Calculated properties

* LiCaVO4 (Cmcm, No. 63): DFT (r2SCAN) net magnetic moment 0.00 μB/atom
* HfNbN2 (P63/mmc): phonons alone in PBEsol, at 300 K mean free path of electrons at 300 K 2.3 nm